First-principles data

GGA-PBEsol gives tetragonal WVN (P4/nmm, no. 129) a cell volume V (6 atoms) of 65.23 Å³.